crystal; symmetry; method; electronic specific heat coefficient γ calculated with r2SCAN [mJ/(mol K²)]
Ca3 Si8 Sr1; P-3m1; r2SCAN with the coupling to phonons; 5.50
NiPt3Si4; P21/m; r2SCAN with the coupling to phonons; 6.38
Cs1 Pb12; I4/mmm; r2SCAN with the coupling to phonons; 35.23
Pd4 Sb3 Sn1; Imm2; r2SCAN with the coupling to phonons; 9.94
As2 Hf1; Pnma; r2SCAN with the coupling to phonons; 0.74
Mo3 N4 Na1; R3m; r2SCAN with the coupling to phonons; 13.07
Ba2 Ni5 Si4; C2/m; r2SCAN with the coupling to phonons; 17.70
Ti2ZnGe3; Amm2; r2SCAN with the coupling to phonons; 9.37